Compound; Symmetry; System; Functional; Remark; Result
okayamalite (Ca₂SiB₂O₇); -; Si-site vacancy; hybrid DFT (HSE06); further charges may be stable; "ε(1-/2-) − Ev 2.59 eV; Ec − ε(1-/2-) 5.13 eV; ε(2-/4-) − Ev 4.00 eV; Ec − ε(2-/4-) 3.73 eV"
tetragonal La₂Pt₄GeSb₃; P4̄m2; -; DFT (r2SCAN); -; "La 5d orbital occupancy per atom 2.2; EF-referenced center of mass of the occupied La 5d partial DOS -2.68 eV; La 4f orbital occupancy per atom 0.2; EF-referenced center of mass of the occupied La 4f partial DOS -1.84 eV; Pt 5d orbital occupancy per atom 9.1; EF-referenced center of mass of the occupied Pt 5d partial DOS -3.78 eV"
trigonal calcium tin oxide Ca₆Sn₂O; P3̄m1; (101̄1) slab, film thickness 12.3 Å; HISS; -; workfunction 3.10 eV
monoclinic hafnium zirconium silicide Hf₃Zr₂Si₄; P2₁/c; (3 0 2̄) slab; DFT (r2SCAN); -; workfunction 3.88 eV
cubic aluminum zirconium selenide AlZr₄Se₈; F4̄3m; -; DFT (r2SCAN); -; "crystal density 5.33 g cm⁻³; energy relative to the most stable decomposition products 25 meV atom⁻¹; cohesive energy (E_coh) 5.03 eV per atom; N(EF) 0.38 per eV per atom"
monoclinic rubidium potassium sodium bromide RbKNaBr₃; P2₁/m; -; r2SCAN + SOC; -; r²SCAN energy gap with spin-orbit interaction 4.50 eV
tetragonal hafnium zirconium platinum antimonide Hf₂ZrPt₄Sb₄; I4̄2m; C replacing Sb, 4e site (0, 0, 0.27); hybrid DFT (HSE06); -; "ε(1+/0) − Ev 0.41 eV; Ec − ε(1+/0) 1.06 eV; ε(0/1-) − Ev 0.71 eV; Ec − ε(0/1-) 0.76 eV"
orthorhombic lead aluminum oxide PbAl₂O₄; Ama2; -; DFT (r2SCAN); -; "mean Bader basin volume V_Bader of Pb 24.0 Å3; mean Bader basin volume V_Bader of Al 3.5 Å3; mean Bader basin volume V_Bader of O 17.1 Å3"
monoclinic Sc₆Se₅S; C2/m; -; DFT (r2SCAN); -; "elastic constant C44 62.6 GPa; elastic constant C55 62.8 GPa; elastic constant C66 48.7 GPa; elastic constant C15 -13.7 GPa; elastic constant C25 13.6 GPa; elastic constant C35 0.9 GPa"
triclinic C₁₃H₈AgF₃N₂O₃S₂; P1̄; -; r2SCAN+rVV10 shifted to the HSE06 gap; -; "refractive index for 589 nm light polarised at an angle of 33° to the a-axis 1.58; index of refraction at 32° to the b-axis for a wavelength of 589 nm 1.94; refractive index for 589 nm light polarised at an angle of 57° to the a-axis 2.15"
orthorhombic Ni-Pd-Au compound NiPd₁₄Au; Amm2; -; DFT (r2SCAN); -; "maximum ρλ over the transport axes 14.5 ×10⁻¹⁶ Ω m²; spin polarization of the current 22 %"
β-Ga1.75In0.25O3/β-Al0.75In0.5Ga0.75O3 heterojunction (substrate: β-Ga1.75In0.25O3(2̄01)); -; -; a dielectric-dependent hybrid + SOC; this method failed a lab check: barrier for holes; valence band discontinuity ΔEv (positive if higher in the first layer) -0.114 eV